First-principles data

Compound, Space group, Method, Remark, Total magnetic moment [μB per formula unit]
Co-Ni-Ag-Pt compound CoNi2Ag3Pt6, "Pm, monoclinic", DFT (r2SCAN), another spin order may be lower, 5.60
Li-Hg compound LiHg2, "P6/mmm, hexagonal", DFT (r2SCAN), -, 0.00
yttrium mercury bromide YHg3Br6, "C2/m, monoclinic", r2SCAN+rVV10, -, 0.00
Au2Ba6HfO10Sc2, "I4/mmm, tetragonal", DFT (r2SCAN), -, 0.00
UOS, P4/nmm, HSEsol, other calculations of this phase find no net moment, 2.00
CsTaAs2, I-42d, DFT (r2SCAN), -, 0.00
Ta-Nb-Re compound TaNb2Re3, "Pm, monoclinic", DFT (r2SCAN), -, 0.00
Co2IrPt2, R-3m, DFT (r2SCAN), -, 0.00
Fe-Ir-Pt compound FeIrPt6, "I4/mmm, tetragonal", DFT (r2SCAN), -, 0.00
Ca2MnRhO6, P21/m, r2SCAN+U, -, 2.0
SrGa2O4 (strontium gallate), "Fd-3m, cubic", DFT (r2SCAN), -, 0.00
B18C3Tm, "Imm2, orthorhombic", DFT (r2SCAN), 4f moments left out, 0.00